Calculated properties

| Crystal | Space group | Method | Result |
|---|---|---|---|
| C₅Ta₅Zr | C2/m | r²SCAN | interband imaginary permittivity ε″ at 3 eV 13; interband imaginary permittivity ε″ at 5 eV 11 |
| Ca2Mg3Zn4 | C2/m | r²SCAN | interband imaginary permittivity ε″ at 0.5 eV 123; interband imaginary permittivity ε″ at 0.75 eV 73; interband imaginary permittivity ε″ at 1 eV 42; interband imaginary permittivity ε″ at 1.25 eV 26; interband imaginary permittivity ε″ at 1.5 eV 20; interband imaginary permittivity ε″ at 2 eV 11 |
| Ho₅NiPb₃ | P6₃/mcm | r²SCAN | interband imaginary permittivity ε″ at 3 eV 12; interband imaginary permittivity ε″ at 5 eV 9.7 |
| CoGeY₂ | Amm2 | r²SCAN | interband imaginary permittivity ε″ at 3 eV 9.3; interband imaginary permittivity ε″ at 5 eV 7.9 |
| Zr2BBr2 | R-3m | r2SCAN+rVV10 | interband imaginary permittivity ε″ at 0.5 eV 0.00; interband imaginary permittivity ε″ at 0.75 eV 0.04; interband imaginary permittivity ε″ at 1 eV 0.70; interband imaginary permittivity ε″ at 1.25 eV 2.5; interband imaginary permittivity ε″ at 1.5 eV 5.0; interband imaginary permittivity ε″ at 2 eV 4.1 |
| Pt3Cu4Au | I4/mmm | r²SCAN | interband imaginary permittivity ε″ at 3 eV 12; interband imaginary permittivity ε″ at 5 eV 5.3 |
| Y2AsSe | R-3m | r²SCAN | interband imaginary permittivity ε″ at 0.5 eV 1.1; interband imaginary permittivity ε″ at 0.75 eV 6.3; interband imaginary permittivity ε″ at 1 eV 2.4; interband imaginary permittivity ε″ at 1.25 eV 1.2; interband imaginary permittivity ε″ at 1.5 eV 0.72; interband imaginary permittivity ε″ at 2 eV 0.68 |
| Ag₂Au₃S₃ | C2 | r2SCAN+rVV10 | interband imaginary permittivity ε″ at 0.5 eV 11; interband imaginary permittivity ε″ at 0.75 eV 3.7; interband imaginary permittivity ε″ at 1 eV 4.2; interband imaginary permittivity ε″ at 1.25 eV 4.5; interband imaginary permittivity ε″ at 1.5 eV 3.8; interband imaginary permittivity ε″ at 2 eV 3.2 |
| Al₂CuPd₃ | P4/mmm | r²SCAN | interband imaginary permittivity ε″ at 0.5 eV 34; interband imaginary permittivity ε″ at 0.75 eV 31; interband imaginary permittivity ε″ at 1 eV 15; interband imaginary permittivity ε″ at 1.25 eV 15; interband imaginary permittivity ε″ at 1.5 eV 15; interband imaginary permittivity ε″ at 2 eV 9.3 |
| SbSn₄Sr₃ | I4/mcm | r²SCAN | interband imaginary permittivity ε″ at 3 eV 12; interband imaginary permittivity ε″ at 5 eV 6.3 |
| Sc3Ir2Ga9 | Immm | r²SCAN | interband imaginary permittivity ε″ at 0.5 eV 31; interband imaginary permittivity ε″ at 0.75 eV 27; interband imaginary permittivity ε″ at 1 eV 28; interband imaginary permittivity ε″ at 1.25 eV 30; interband imaginary permittivity ε″ at 1.5 eV 33; interband imaginary permittivity ε″ at 2 eV 27 |
| Rh₃SbSr₂ | P6₃/mmc | r²SCAN | interband imaginary permittivity ε″ at 0.5 eV 58; interband imaginary permittivity ε″ at 0.75 eV 45; interband imaginary permittivity ε″ at 1 eV 44; interband imaginary permittivity ε″ at 1.25 eV 28; interband imaginary permittivity ε″ at 1.5 eV 20; interband imaginary permittivity ε″ at 2 eV 16 |
| Li2PaCoH8 | P2/m | r²SCAN | interband imaginary permittivity ε″ at 3 eV 1.8; interband imaginary permittivity ε″ at 5 eV 5.8 |
| Bi₂Pd₃S₂ | C2/m | r²SCAN | interband imaginary permittivity ε″ at 0.5 eV 35; interband imaginary permittivity ε″ at 0.75 eV 31; interband imaginary permittivity ε″ at 1 eV 25; interband imaginary permittivity ε″ at 1.25 eV 23; interband imaginary permittivity ε″ at 1.5 eV 23; interband imaginary permittivity ε″ at 2 eV 18 |
| Sc3Sn | I4/mmm | r²SCAN | interband imaginary permittivity ε″ at 0.5 eV 34; interband imaginary permittivity ε″ at 0.75 eV 38; interband imaginary permittivity ε″ at 1 eV 28; interband imaginary permittivity ε″ at 1.25 eV 23; interband imaginary permittivity ε″ at 1.5 eV 19; interband imaginary permittivity ε″ at 2 eV 19 |
| Ca3Zn4Sn4 | Immm | r²SCAN | interband imaginary permittivity ε″ at 0.5 eV 33; interband imaginary permittivity ε″ at 0.75 eV 23; interband imaginary permittivity ε″ at 1 eV 17; interband imaginary permittivity ε″ at 1.25 eV 18; interband imaginary permittivity ε″ at 1.5 eV 25; interband imaginary permittivity ε″ at 2 eV 34 |
| HfIrPtZn | I4̄m2 | r²SCAN | interband imaginary permittivity ε″ at 3 eV 17; interband imaginary permittivity ε″ at 5 eV 12 |
| Ga₄Ru₂Zr₃ | C2/m | r²SCAN | interband imaginary permittivity ε″ at 0.5 eV 53; interband imaginary permittivity ε″ at 0.75 eV 38; interband imaginary permittivity ε″ at 1 eV 35; interband imaginary permittivity ε″ at 1.25 eV 31; interband imaginary permittivity ε″ at 1.5 eV 26; interband imaginary permittivity ε″ at 2 eV 22 |
| vanadium monophosphide | Pnma | r²SCAN | interband imaginary permittivity ε″ at 0.5 eV 52; interband imaginary permittivity ε″ at 0.75 eV 37; interband imaginary permittivity ε″ at 1 eV 34; interband imaginary permittivity ε″ at 1.25 eV 29; interband imaginary permittivity ε″ at 1.5 eV 31; interband imaginary permittivity ε″ at 2 eV 18 |
| RhSbY | P6̄2m | r²SCAN | interband imaginary permittivity ε″ at 0.5 eV 4.8; interband imaginary permittivity ε″ at 0.75 eV 32; interband imaginary permittivity ε″ at 1 eV 18; interband imaginary permittivity ε″ at 1.25 eV 16; interband imaginary permittivity ε″ at 1.5 eV 21; interband imaginary permittivity ε″ at 2 eV 15 |
| YCo2P2 | P-3m1 | r²SCAN | interband imaginary permittivity ε″ at 3 eV 7.1; interband imaginary permittivity ε″ at 5 eV 9.6 |
| Nd2RhSi3 | P6/mmm | r²SCAN | interband imaginary permittivity ε″ at 0.5 eV 44; interband imaginary permittivity ε″ at 0.75 eV 25; interband imaginary permittivity ε″ at 1 eV 23; interband imaginary permittivity ε″ at 1.25 eV 17; interband imaginary permittivity ε″ at 1.5 eV 17; interband imaginary permittivity ε″ at 2 eV 17 |
| CeIr2B2C | I4/mmm | r²SCAN | interband imaginary permittivity ε″ at 3 eV 14; interband imaginary permittivity ε″ at 5 eV 9.3 |
| BaIrSi | Cmce | r²SCAN | interband imaginary permittivity ε″ at 0.5 eV 37; interband imaginary permittivity ε″ at 0.75 eV 31; interband imaginary permittivity ε″ at 1 eV 20; interband imaginary permittivity ε″ at 1.25 eV 13; interband imaginary permittivity ε″ at 1.5 eV 10; interband imaginary permittivity ε″ at 2 eV 8.4 |